- Y3Fe7Ga2 (R-3m): DFT-r2SCAN cell volume (hexagonal axes) 583.6 Å³, number of formula units Z 3
- YbCu2 (I41/amd): DFT-PBEsol cell volume (12 atoms) 185.9 Å³
- rock-salt CdTe (Fm-3m): DFT-PBE cell volume 230.4 Å³, number of atoms in the cell 8
- Cu4Tl3InTe8 (C2): SevenNet-l3i5 (machine-learned potential) cell volume 1023 Å³, number of formula units Z 2
- CaZnGaSi5As2 (P-3m1): DFT-r2SCAN cell volume (40 atoms) 838.4 Å³
- BeZnGe2As4 (I-42m): DFT-HSE06 cell volume 337.6 Å³, number of formula units Z 2, volume per atom 21.10 Å³
- zinc-blende gallium nitride (F-43m): PBE+D3 cell volume 92.58 Å³, number of atoms in the cell 8
- Sn4SbAs3 (Pm-3m): DFT-PBE cell volume (8 atoms) 206.3 Å³
- Mn4Rh4BiSb3 (P-43m): PET-OMat-S (machine-learned potential) cell volume 232.2 Å³, number of atoms in the cell 12
- Na2TlPO4 (I-42m): BEEF-vdW cell volume 244.6 Å³, number of formula units Z 2
- RhPt2Al4 (R-3m): PET-OMat-S (machine-learned potential) cell volume (hexagonal axes, 21 atoms) 323.7 Å³
- Ti2TcGa (P4/mmm): DFT-r2SCAN cell volume 60.68 Å³, number of atoms in the cell 4, volume per atom 15.17 Å³
- Cs2MgSiS4 (I-42m): DFT-HSE06 cell volume (Z = 2) 461.7 Å³
- Zn2SeTe (P3m1): SCAN cell volume 100.9 Å³, number of atoms in the cell 4
- LiMgPtSn (F-43m): DFT-PBEsol cell volume 264.3 Å³, number of atoms in the cell 16
- Mg2V2O7 (P-1): DFT-r2SCAN cell volume (22 atoms) 251.0 Å³
- silicon monoselenide (Cmc21): rVV10 cell volume (8 atoms) 198.6 Å³
- La2NiP2 (I4/mmm): DFT-HSE06 cell volume (10 atoms) 248.6 Å³, volume per atom 24.86 Å³
- Y2RhPd (Pmc21): DFT-r2SCAN cell volume (8 atoms) 173.1 Å³
- Ba2BiCoO5 (P21/c): r2SCAN+U cell volume (Z = 4) 608.4 Å³, volume per atom 16.90 Å³
- Mo5Ge3 (P63/mcm): RPBE cell volume 251.2 Å³, number of atoms in the cell 16, volume per atom 15.70 Å³
- Sc2CuAgO4 (C2/m): DFT-PBEsol cell volume 416.3 Å³, number of atoms in the cell 32
- Cd3BeTe4 (I-42m): r2SCAN+rVV10 cell volume (16 atoms) 496.5 Å³
- Al4N2PAs (I-42m): r2SCAN+SOC cell volume 243.3 Å³, number of atoms in the cell 16
- Ca2PtIn (P4/mmm): DFT-r2SCAN cell volume (4 atoms) 97.12 Å³
- CaSc2Ni (P4/nmm): DFT-r2SCAN cell volume (Z = 6) 613.2 Å³
- Mg14NbSb (P-6m2): DFT-r2SCAN cell volume (16 atoms) 350.7 Å³, volume per atom 21.92 Å³
- Sc2AsSe (P63/mmc): r2SCAN+rVV10 cell volume (Z = 2) 164.1 Å³
- LaScGe2 (Amm2): DFT-PBEsol cell volume 181.6 Å³, number of formula units Z 2
- LaAg3 (P63/mmc): DFT-r2SCAN cell volume (8 atoms) 185.9 Å³
- CsLi2SeCl (I4mm): DFT-r2SCAN cell volume 257.0 Å³, number of atoms in the cell 10
- BAl4As5 (I-4): DFT-r2SCAN cell volume 416.1 Å³, number of atoms in the cell 20, volume per atom 20.80 Å³